formula, symmetry, system, method, remark, result
"a-Si–B–Ca–O–N (33 at.% Si, 5.5 at.% B, 3.8 at.% Ca, 16.7 at.% O and 40.9 at.% N)", -, -, r²SCAN+rVV10, a learned potential made the glass, harmonic specific heat at 500 K 0.970 kJ/(kg K); harmonic specific heat at 600 K 1.04 kJ/(kg K)
TaMoAuAl5, Pmm2, +1% biaxial strain in the (100) plane, DFT-PBEsol, -, cell volume per atom 15.6 Å³ per atom